Simulation summary

orthorhombic Sc₃AuGa₂AlGe₂ (Amm2) was studied in HSE06, where its unit cell volume equals 324.0 Å³ and its number of formula units Z equals 2.
L21 Pd₂ZrSn was studied in GGA-PBE, where its conventional cell volume (Z = 4) equals 292.3 Å³ and its volume per atom equals 18.27 Å³.
rhombohedral KCN (R3m) was studied in r²SCAN, where its unit-cell volume (hexagonal axes) equals 173.0 Å³, its number of formula units Z equals 3 and its volume per atom equals 19.22 Å³.
Within r²SCAN, monoclinic Sr₂Pd₂Al₃ (C2/m) is found to have a unit-cell volume (14 atoms) of 316.1 Å³.
Within r²SCAN, monoclinic PbSnSTe (C2/m) (remark: doubtful: the cell's symmetry or starting geometry may have kept it from a lower structure) is found to have a conventional cell volume (Z = 4) of 469.5 Å³.
Within GGA-PBEsol, cubic Mn₃Si (Pm3̄n) is found to have a unit cell volume (8 atoms) of 84.87 Å³.
rhombohedral Rb₃Sm₃US₈ (R3̄m) was studied in r²SCAN+rVV10, where its unit-cell volume (hexagonal axes) equals 1346 Å³ and its number of atoms in the cell equals 45.
Within r²SCANh, rhombohedral Hg₈Zn₇NiO₁₆ (R3̄m) is found to have a unit cell volume (hexagonal axes, Z = 3) of 1279 Å³.
hexagonal MoP (P6₃/mmc) was studied in MS2, where its unit cell volume equals 57.55 Å³ and its number of atoms in the cell equals 4.
Within SG4, beta-Si₃N₄ is found to have a unit cell volume of 145.7 Å³ and a number of formula units Z of 2.
B11 TiAg (P4/nmm) was studied in MACE-MPA-0 (machine-learned potential), where its unit cell volume equals 70.38 Å³ and its number of formula units Z equals 2.
rhombohedral Ti₂Ru₄PtAl₃ (R3m) was studied in r²SCAN, where its unit-cell volume (hexagonal axes) equals 416.2 Å³ and its number of formula units Z equals 3.
Cd4SeS3 (P-43m) was studied in Stillinger-Weber (force field), where its cell volume V equals 204.2 Å³ and its number of atoms in the cell equals 8.
monoclinic GeSiO₄ (P2) was studied in GGA-PBEsol, where its unit cell volume equals 237.0 Å³ and its number of formula units Z equals 3.
Within r²SCAN, orthorhombic La₃Ge₅ (Fdd2) is found to have a volume of the unit cell of 1612 Å³ and a number of formula units Z of 8.
Within r²SCAN+rVV10, orthorhombic B₃PN₂ (Cmcm) is found to have a unit cell volume of 269.5 Å³ and a number of atoms in the cell of 24.